First-principles data

According to PET-OMat-S (machine-learned potential), CrF$_6$Y (R$\bar{3}$, No. 148) (under biaxial strain of -3% in the (0001) plane) has a min. optical phonon freq. at Γ (imag. as negative) of 56.38 cm^-1.

According to PET-OMAD-S (machine-learned potential), Bi$_2$SSc$_3$ (Immm, No. 71) has a min. optical phonon freq. at Γ (imag. as negative) of 23.82 cm^-1.

According to DFT-r2SCAN, GeTiY (P4/nmm, No. 129) has a min. optical phonon freq. at Γ (imag. as negative) of 112.0 cm^-1.

According to HISS, AlIn$_3$NSb$_3$ (Amm2, No. 38) has a min. optical phonon freq. at Γ (imag. as negative) of 42.23 cm^-1.

At the MACE-MPA-0+D3(BJ) (machine-learned potential) level, Ca$_2$Ga$_4$O$_9$Sr (R32, No. 155) shows a min. optical phonon freq. at Γ (imag. as negative) of -67.37 cm^-1.

According to PET-MAD-S 1.6 (machine-learned potential), AsCuZr$_3$ (Cmcm, No. 63) has a min. optical phonon freq. at Γ (imag. as negative) of 32.50 cm^-1.

At the PET-OMat-S (machine-learned potential) level, Al$_2$Mo (Cmmm, No. 65) shows a min. optical phonon freq. at Γ (imag. as negative) of 149.6 cm^-1.

At the DFT-r2SCAN level, B$_2$NP (Pmn2$_1$, No. 31) (-1.5% uniaxial deformation along [010]) shows a min. optical phonon freq. at Γ (imag. as negative) of 239.3 cm^-1, an average lattice thermal conductivity at 300 K of 54.00 W/(m·K) and a mean κ$_{lat}$ of the monoisotopic crystal at T = 300 K of 56.70 W/(m·K).

At the DFT-r2SCAN level, Bi$_2$S$_6$Sr (P$\bar{3}$1m, No. 162) (-1% uniaxial deformation along [1$\bar{1}$00]) shows a min. optical phonon freq. at Γ (imag. as negative) of 30.60 cm^-1.

At the MACE-MPA-0+D3(BJ) (machine-learned potential) level, thorium nitride iodide (P4/nmm, No. 129) shows a min. optical phonon freq. at Γ (imag. as negative) of 64.86 cm^-1.

At the SevenNet-0 (machine-learned potential) level, Ni$_4$Pt (I4/m, No. 87) (-4.5% uniaxial deformation along [110]) shows a min. optical phonon freq. at Γ (imag. as negative) of 131.8 cm^-1.

According to DFT-PBEsol, cubic antiperovskite AuCa$_3$N (under uniaxial strain of +2.4% in the [001] direction, other dimensions fixed) has a min. optical phonon freq. at Γ (imag. as negative) of 62.79 cm^-1.

According to DFT-HSE06, Cu$_3$Mg$_2$P (R$\bar{3}$m, No. 166) (constrained to the Mg$_2$Cu$_3$As lattice) has a min. optical phonon freq. at Γ (imag. as negative) of 82.33 cm^-1.

At the DFT-PBEsol level, Ge$_2$NiPtTi$_2$ (P$\bar{4}$m2, No. 115) shows a min. optical phonon freq. at Γ (imag. as negative) of 133.1 cm^-1, an average lattice thermal conductivity at 300 K of 15.94 W/(m·K), a κ$_{ph}$(300 K) perpendicular to the c axis of 16.98 W/(m·K), a κ$_{ph}$ ∥ c at 300 K of 13.85 W/(m·K) and a mean κ$_{lat}$ of the monoisotopic crystal at T = 300 K of 16.75 W/(m·K).

According to DFT-PBEsol, ordered Ga$_{0.5}$Al$_{0.5}$BP$_2$ (Cm, No. 8) has a min. optical phonon freq. at Γ (imag. as negative) of 95.68 cm^-1.

According to DFT-PBEsol, Al$_3$As$_2$Sb (I$\bar{4}$m2, No. 119) (under biaxial strain of +1.5% in the (110) plane) has a min. optical phonon freq. at Γ (imag. as negative) of 68.35 cm^-1, an average lattice thermal conductivity at 300 K of 33.76 W/(m·K), a κ$_{ph}$(300 K) perpendicular to the c axis of 38.29 W/(m·K) and a mean κ$_{lat}$ of the monoisotopic crystal at T = 300 K of 34.20 W/(m·K).

According to DFT-PBEsol, AlMg$_2$NaS$_4$ (I$\bar{4}$2m, No. 121) (under biaxial strain of +2.4% in the (100) plane) has a min. optical phonon freq. at Γ (imag. as negative) of 105.8 cm^-1, a mean clamped-ion dielectric constant of 4.109 and a mean long-wavelength refractive index of 2.027.

At the DFT-r2SCAN level, BaGaZn (P$\bar{6}$m2, No. 187) shows a min. optical phonon freq. at Γ (imag. as negative) of 76.97 cm^-1 and an electronic mean free path ℓ at 300 K of 3.443 nm.

At the DFT-PBEsol level, BeCd$_2$Se$_3$ (Cc, No. 9) shows a min. optical phonon freq. at Γ (imag. as negative) of 41.38 cm^-1.

According to DFT-PBEsol, N$_3$Sc$_2$Y (Cmcm, No. 63) has a min. optical phonon freq. at Γ (imag. as negative) of 129.6 cm^-1.

At the SevenNet-l3i5 (machine-learned potential) level, ordered BeS$_{0.2}$Te$_{0.8}$ (R3m, No. 160) (under biaxial strain of +2% in the (10$\bar{1}$0) plane) shows a min. optical phonon freq. at Γ (imag. as negative) of 41.11 cm^-1.

According to DFT-PBEsol, AsGa$_6$P$_2$Sb$_3$ (P3m1, No. 156) (+1.2% uniaxial deformation along [0001]) has a min. optical phonon freq. at Γ (imag. as negative) of 32.52 cm^-1.

According to DFT-HSE06, LaGaSe2 (P21) (+1% biaxial strain in the (001) plane) has a min. optical phonon freq. at Γ (imag. as negative) of 53.18 cm^-1.

According to PET-OMat-S (machine-learned potential), CeNiO$_3$ (R$\bar{3}$c, No. 167) (remark: not the ground state) has a min. optical phonon freq. at Γ (imag. as negative) of -85.35 cm^-1.

At the DFT-r2SCAN level, MoV$_6$ (R$\bar{3}$, No. 148) (under biaxial strain of +3% in the (0001) plane) shows a min. optical phonon freq. at Γ (imag. as negative) of 152.2 cm^-1.

According to DFT-PBEsol, In$_4$LuSc$_3$ (I4/mmm, No. 139) has a min. optical phonon freq. at Γ (imag. as negative) of 42.43 cm^-1.

Measurements on MgO (Fm-3m) at ambient pressure find a thermal conductivity of 36 W/(m K) (approximate value) and a thermal conductivity of 38 W/(m K) (ceramic, 298 K). Measurements on MgO (cubic, Fm-3m) at ambient pressure find a thermal conductivity of 36 W/(m K). At the DFT-PBEsol level, h-magnesium oxide (under an applied pressure of 4 GPa) shows a min. optical phonon freq. at Γ (imag. as negative) of 293.8 cm^-1, an average lattice thermal conductivity at 300 K of 85.44 W/(m·K), a κ$_{ph}$(300 K) perpendicular to the c axis of 60.76 W/(m·K), a κ$_{ph}$ ∥ c at 300 K of 134.8 W/(m·K) and a mean κ$_{lat}$ of the monoisotopic crystal at T = 300 K of 92.62 W/(m·K).

At the DFT-r2SCAN level, ordered CdS$_{0.2}$Se$_{0.2}$Te$_{0.6}$ (R3m, No. 160) (-1.6% uniaxial deformation along [0001]) shows a min. optical phonon freq. at Γ (imag. as negative) of 21.00 cm^-1.

At the DFT-PBEsol level, cobalt monoboride (Pnma, No. 62) (under biaxial strain of -1.5% in the (010) plane) shows a min. optical phonon freq. at Γ (imag. as negative) of 209.9 cm^-1.

At the DFT-HSE06 level, Ge$_2$S$_5$SbSc (Cm, No. 8) shows a min. optical phonon freq. at Γ (imag. as negative) of -112.8 cm^-1.

At the MACE-MPA-0 (machine-learned potential) level, ZrAgAl (P-6m2) (+1.5% uniaxial strain along [0001]) shows a min. optical phonon freq. at Γ (imag. as negative) of 91.85 cm^-1.

According to DFT-r2SCAN, ordered Pb$_2$MgS$_{1.5}$Se$_{1.5}$ (C2/m, No. 12) (constrained to the Pb$_4$Cd$_2$S$_3$Se$_3$ lattice) has a min. optical phonon freq. at Γ (imag. as negative) of -102.8 cm^-1.